Calculated properties

formula, symmetry, system, method, remark, result, measured
SnGa₂Mg₅, "P4/mmm, tetragonal", -, DFT (r2SCAN), -, average C_abs/V of a small sphere in water (λ = 700–1350 nm) 2.4 μm² per μm³; average C_abs/V of a small sphere in water (λ = 400–700 nm) 9.2 μm² per μm³, -
TlLuSe2, R-3m, -, DFT (r2SCAN), -, E_form -1.5 eV/atom, -
BiSbGa₂Te₆, "Pm, monoclinic", "2D slab, layer count 1", PBE+D3(BJ), -, cleavage energy 0.4 J/m^2, -
FeGeF₈, "Pmn2₁, orthorhombic", -, r²SCAN+U+rVV10, -, ρ_calc 3.93 g cm⁻³; ΔE vs. competing phases 47 meV/atom, -
AlBN₂, "R3m, rhombohedral", "biaxial ε_∥ = -1.5%, (0001) plane", DFT (PBEsol), doubtful, hole effective mass (harmonic mean over directions) 0.884 m_e, -
β-sodium azide, -, under 9 GPa pressure, PET-OMat-S (machine-learned potential), -, softest optical mode frequency at q = 0 (negative if unstable) 140.9 1/cm, -
GaAlAs2, Cm, "(010) surface, 4.0 Å film", DFT (PBEsol), -, mean nearest-neighbor separation 2.406 Å; extent of the slab's atomic coordinates along the surface normal 2.538 Å; minimum nearest-neighbour distance 2.402 Å, -
potassium graphite, "R3m, rhombohedral", -, r²SCAN+rVV10, -, ρ_calc 1.99 g cm⁻³; ΔE vs. competing phases 9 meV/atom; crystal binding energy relative to isolated atoms 6.99 eV/atom; total density of states (TDOS) at E_F 0.21 per eV per atom, -
Co₂CaB₂, "Pnma, orthorhombic", -, DFT (r2SCAN), -, ρ_calc 4.82 g cm⁻³; ΔE vs. competing phases 151 meV/atom; crystal binding energy relative to isolated atoms 4.98 eV/atom; total density of states (TDOS) at E_F 0.34 per eV per atom, -
rocksalt lead selenide, -, "ε = -3% along [111], all other strain components zero", DFT (PBE), -, computed direct band gap 0.336 eV, "unstrained PbSe (rocksalt, Fm-3m): smallest direct gap = 0.29 eV (300 K)"
ZnAuTi₆, "Fm3̄m, cubic", -, "a learned potential, quasi-harmonic to first order, on a structure that the potential relaxed and DFT didn't", -, "MLIP-predicted CLTE at T = 300 K, averaged over the three axes 9.3 ppm/°C; linear thermal expansivity α averaged over 300–1000 K with a machine-learned force field 9.8 ppm/°C; average Grüneisen parameter at 300 K from a machine-learning potential 1.46; α_V K_T (300 K, ML potential) 3.42 MPa/K; linear thermal expansion coefficient along the a axis at 300 K from a machine-learning potential 9.3 ppm/°C; linear thermal expansion coefficient along the b axis at 300 K from a machine-learned potential 9.3 ppm/°C", -
Rh₂AlFeO₆, "P6̄m2, hexagonal", "double counting: following, kelvin: 600", PBEsol+DMFT at 600 K, -, "magnetic-ion character at the poorer band edge in DMFT, set to 0 if gapless or if a wide band determines the gap 1 %", -